Computed values

MnFe2CoNi (Fmm2) by HSE06 (remark: another spin order may be lower) -> magnetic moment per formula unit 11.77 μB
BAsO3 (P212121) by r2SCAN -> magnetic moment per formula unit 0.00 μB
Sc2Cr3S12 (C2/m) by r2SCAN -> magnetic moment per formula unit 0.00 μB
Bi2(SeO4)(TeO3)2 (C2/c) by r2SCAN+rVV10 -> magnetic moment per formula unit 0.00 μB
Ba6ZnSn3Nb2O18 (I4/mmm) by r2SCAN -> magnetic moment per formula unit 0.00 μB
Cs2NaCeBr6 double perovskite by r2SCAN+U -> magnetic moment per formula unit 1.0 μB
ReC4N3 (R-3c) by r2SCAN -> magnetic moment per formula unit 0.00 μB
FeGaF6 (R-3) by r2SCAN+U -> magnetic moment per formula unit 0.00 μB
Mg2FeGa3 (P63/mmc) by r2SCAN (remark: another spin order may be lower) -> magnetic moment per formula unit 1.94 μB
VCuBr2F (P2/m) by LDA (remark: another spin order may be lower) -> magnetic moment per formula unit 3.00 μB
LiGa(PO4)F (P-1) by r2SCAN -> magnetic moment per formula unit 0.00 μB
L-SbOF (Pnma) by HSE06+D3 -> magnetic moment per formula unit 0.00 μB
MnNi3 (P63/mmc) by HSE06 -> magnetic moment per formula unit 6.16 μB
PmS2 (P21/c) by r2SCAN (remark: 4f moments left out) -> magnetic moment per formula unit 0.00 μB
FeCoNi (I4mm) by PBE -> magnetic moment per formula unit 5.07 μB
Li3Ni2O2F3 (I4/mmm) by r2SCAN -> magnetic moment per formula unit 0.00 μB
SmB5C (P4mm) by HSE06 (remark: another spin order may be lower) -> magnetic moment per formula unit 5.92 μB
Fe2IrAl3 (P4/mmm) by vdW-DF2 (remark: other calculations of this phase find no net moment) -> magnetic moment per formula unit 1.06 μB
KTaWO6 (Ima2) by r2SCAN+rVV10 -> magnetic moment per formula unit 0.00 μB
Ti2Ru (P-3m1) by r2SCAN (remark: another spin order may be lower) -> magnetic moment per formula unit 1.27 μB
K4Ce3BiSe8 (R-3m) by r2SCAN+rVV10 -> magnetic moment per formula unit 1.00 μB
TaV2Te6 (C2/m) by r2SCAN+rVV10 -> magnetic moment per formula unit 0.00 μB
AlSbSiO6 (P321) by r2SCAN+rVV10 -> magnetic moment per formula unit 0.00 μB
MgP2Cr2O10 (P1) by PBE -> magnetic moment per formula unit 4.00 μB
Pb7Ti8SiO24 (Cm) by r2SCAN -> magnetic moment per formula unit 0.00 μB
VPtS4 (P2/m) by LAK (remark: another spin order may be lower) -> magnetic moment per formula unit 1.10 μB
Ca2MgCdAs2I2 (P3m1) by HSE06 -> magnetic moment per formula unit 0.00 μB
Ag3BiSe4 (P-1) by r2SCAN+rVV10 -> magnetic moment per formula unit 0.00 μB
SrSiO3 (Pm-3m) by HSE06 -> magnetic moment per formula unit 0.00 μB
LiMgAlF6 (P321) by r2SCAN -> magnetic moment per formula unit 0.00 μB
MgV2Rh3 (P4/mmm) by WC -> magnetic moment per formula unit 0.00 μB
Pt5NiAu4 (P4/mmm) by PBEsol (remark: another spin order may be lower) -> magnetic moment per formula unit 1.50 μB